Computed values

## Ga<sub>2</sub>SeSi [No. 122]
r2SCAN+rVV10 results
ρ: 4.47 g/cm3
formation energy ΔE<sub>cp</sub> relative to the most competing phases: 42 meV per atom
energy of cohesion: 3.69 eV atom⁻¹

## AlInP<sub>2</sub>Se<sub>8</sub> [No. 16]
r2SCAN+rVV10 results
remark: elastically unstable
ρ: 3.86 g/cm3